Simulation summary

tetragonal CuAgIn4 (I4/mcm); DFT-r2SCAN; energy above the convex hull: 40 meV/atom; cohesive energy Ec: 2.76 eV atom⁻¹; density of states at the Fermi level: 0.33 per eV per atom; band value of the electronic specific heat coefficient: 4.68 mJ/(mol K²); crystal density: 8.24 g/cm3
tetragonal CaFeNiP2 (I-4m2), double counting: fixed, bands: pbesol, kelvin: 600; PBEsol+DMFT at 600 K with a fixed double counting; share of the density of states projected onto magnetic ions at the poorer gap edge in dynamical mean-field theory (0 if there is no gap or a wide band sets it): 0.00 %; electronic heat capacity coefficient by DMFT: 27.0 mJ/(mol K²)
PdAl2 with Ag on 3 of 7 Pd sites and Sb on 4 of 14 Al sites; DFT-r2SCAN (remark: it fails the test of stability); volume change on formation from the elements: 4.03 %; formation energy (E_form): -0.2763 eV/atom; E(compound) − E(competing phases): 0.2125 eV/atom
trigonal Ba2In6Sn (P-3m1); DFT-r2SCAN; energy above the convex hull: 73 meV/atom; cohesive energy Ec: 2.88 eV atom⁻¹; density of states at the Fermi level: 0.41 per eV per atom; band value of the electronic specific heat coefficient: 8.64 mJ/(mol K²); crystal density: 6.61 g/cm3; E_form (SOC): -0.474 eV atom⁻¹